Computed values

r²SCAN+rVV10 with HSE06 band edges gives interstitial Hf in Hf2TeS6 [C2/m] (remark: further charges may be stable) a donor level (0/+1) above E_v of 1.75 eV and a donor level (0/+1) below E_c of 0.01 eV.

HSE06 hybrid DFT gives ZrGeSe3S [Cmc2_1] a calculated smallest valence-to-conduction band separation at the same k-point of 1.34 eV and a calculated band gap with SOC of 1.25 eV.

r2SCAN meta-GGA gives plutonium trifluoride (PuF3) [P6_3/mmc] a V/N of 13.1 Å³ per atom.

r²SCAN+U predicts that Na2CaNpCl8 [P2/m] has a shortest Np–Cl distance of 2.60 Å, a shortest Ca–Cl distance of 2.62 Å and a shortest Na–Cl distance of 2.68 Å.